Computed values

r2SCAN+D3(BJ) gives SbGaSSe2 in R3m a lowest Γ-point phonon frequency excluding acoustic modes (imaginary reported as negative) of 28.10 1/cm.
r2SCAN predicts that Co2HfNi in P4/mmm, no. 123 has a theoretical density of 11.5 g/cm3.
r2SCAN predicts that Rh substituting for Si (site 5 of 5) in SiC in P3m1 (1 in 20) has a substitution energy E_sub of 4.23 eV.
r2SCAN+U gives V2O3F3 in P1 a hole mass 12° off [1−10] of 17 m_0 and a hole mass 11° off [11−1] of 27 m_0.
r2SCAN+U+rVV10 predicts that Cl6Mn2Zn in C2/c, no. 15 has a valence-band hole effective mass at an angle of 5° to the reciprocal axis a* of 2.8 m_0, a hole effective mass along the b axis of 3.8 m_0 and a hole effective mass at 5° from the c axis of 17 m_0.
r2SCAN+rVV10 gives K4BaSb2 in R-3m an incompressibility of 18 GPa.
r2SCAN+U predicts that CuLa2O6Pt in P2_1/c, no. 14 has a Cu quadrupolar coupling constant CQ (absolute value) of 114 MHz and a highest Cu NQR frequency of 56.8 MHz.
RPBE gives the (10-10) surface plane of WC-type molybdenum monocarbide an E_ads(H) from RPBE of -1.27 eV.
r2SCAN gives NbVB4 in Immm an average vanadium spin moment with its induced spin polarisation included of 0.67 μB.
r2SCAN+rVV10 gives Cd2CuGaTe4 in I-42m, no. 121 a theoretical density of 5.90 g/cm3, an energy above the convex hull of competing phases of 24 meV/atom and a cohesive energy (E_coh) of 2.87 eV per atom.
r2SCAN predicts that Ba2GaLiP2Se in I-4m2, no. 119 has a formation energy per atom of -1.32 eV per atom.
dielectric-dependent PBE0 gives an amorphous ZrO1.71N0.19 gate dielectric on 4H-SiC (remark: a learned potential made the glass) a theoretical Eg of the dielectric of 4.737 eV.
r2SCAN gives SrNiZn3 in Pm-3m an intraband plasma frequency of 3.94 eV, a square root of the mean-square Fermi velocity of 5.91 ×10⁵ m/s and a resistivity–mean free path product (ρλ) of 20.0 ×10⁻¹⁶ Ω m².
LDA predicts that a neutral Zr vacancy defect in Be17Zr2 in R-3m, no. 166 (38-atom cell, Be-rich) (remark: doubtful: it includes the strain energy of another functional's geometry) has a defect formation enthalpy ΔHf of 2.88 eV.
r2SCAN+rVV10 gives GdKTe4 in P4/nbm, no. 125 an average gadolinium spin moment with its induced spin polarisation included of 7 μB.
r2SCAN+U gives Ca2Ni3O8 in C2/m, no. 12 a F_vib(50 K) of 77 meV/atom, a F_vib(100 K) of 76 meV/atom, a F_vib(200 K) of 71 meV/atom, a F_vib(298 K) of 59 meV/atom, a F_vib(600 K) of -12 meV/atom and a F_vib(1000 K) of -159 meV/atom.
r2SCAN predicts that rhodium orthophosphate in Imma, no. 74 (remark: without LO-TO splitting) has a highest optical phonon frequency at Γ of 1175 1/cm.
r2SCAN gives BiGeS4 in P-1, no. 2 a theoretical density of 3.80 g/cm3, an energy above the convex hull of competing phases of 55 meV/atom and a cohesive energy (E_coh) of 3.32 eV per atom.
r2SCAN predicts that Ca4O3 in P4/nmm, no. 129 (remark: the magnetic order is undecided) has a net magnetization of 0.03 μB/atom.
CAM-B3LYP gives Al2As6BGa3 in P3m1, no. 156 (+1.6% biaxial strain in the (0001) plane) a theoretical bandgap energy of 3.17 eV.
r2SCAN shifted to the HSE06 gap predicts that SrGeOSe2 in P212121 has a lowest photon energy with direct absorption coefficient α_dir ≥ 1 μm⁻¹ of 3.54 eV, a theoretical excess of the optical onset over the energy gap of 0.10 eV, a lowest photon energy with direct absorption coefficient α_dir ≥ 10 μm⁻¹ of 4.07 eV, an α at 589 nm (direct transitions only) of 0.00 per μm and a photovoltaic efficiency limit of a 0.5 μm film from direct optical transitions of 1.1 %.
PET-OMat-S (machine-learned potential) gives HgMgTe3Zn in Pmm2, no. 25 a formation energy per atom of -0.49 eV per atom.
r2SCAN+D4 predicts that As5H2La6O2 in R-3m, no. 166 has a theoretical density of 5.78 g/cm3, an energy above the convex hull of competing phases of 161 meV/atom and a total density of states (TDOS) at EF of 0.24 per eV per atom.
r2SCAN gives Ir substituting for Zn (site 1 of 8) in zinc monosulfide in P3m1, no. 156 (12.5% Ir) a unit-cell edge length a of 3.751 Å, a length of lattice vector c of 25.24 Å, an average bond length at the dopant site (4 nearest neighbors) of 2.331 Å and a ΔV_atom/V_atom of -1.839 %.
r2SCAN predicts that CuF7P in Imma, no. 74 has a specific heat cv at 298 K of 0.720 J/(g K).
r2SCAN predicts that CdGa4P4S in R3m, no. 160 (remark: without LO-TO splitting) has a highest optical phonon frequency at Γ of 384 1/cm.
LDA predicts that ScCo4Al8 in I4/mmm has a density of states N(E) averaged over approximately EF ± 0.4 eV of 0.709 states/eV per atom.
r2SCAN gives IrPtZn6 in Pmm2, no. 25 a mean Bader charge on iridium atoms of -1.15 e, a mean Bader charge on platinum atoms of -1.11 e and a mean Bader charge on zinc atoms of 0.38 e.
r2SCAN+rVV10 gives amorphous (Al2O3)0.399(SiO2)0.601 (remark: a learned potential made the glass) a minimum thermal conductivity κ_min at room temperature from the Cahill model of 1.2 W/m-K, a glass-limit thermal conductivity from Cahill's formula for T ≫ ΘD of 1.5 W/m-K, a vL of 6.78 km s⁻¹ and a transverse sound velocity vt of 3.88 km s⁻¹.
r2SCAN+rVV10 gives BN(0001) (P6_3/mmc) on Li2O(111) (Fm-3m) a work of separation of 0.314 J/m2, a shortest interatomic distance across the interface of 2.64 Å and an interface dipole of -0.146 eV.
r2SCAN with spin–orbit coupling gives holes in In2TeO6 in P321 (remark: The holes are so heavy that they may hop rather than move in bands, which the calculation assumes) a thermopower S with 1e+18 carriers/cm³ at 600 K of 843 μV/K, a thermopower S with 1e+19 carriers/cm³ at 600 K of 645 μV/K, a thermopower S with 1e+20 carriers/cm³ at 600 K of 446 μV/K and a thermopower S with 1e+21 carriers/cm³ at 600 K of 248 μV/K.
r2SCAN+rVV10 predicts that SrAg5(11-21) (P6/mmm) on Nb5Si3(101) (I4/mcm) has a work of separation of 2.49 J/m2, a shortest interatomic distance across the interface of 2.53 Å and a junction contact potential of -0.41 eV.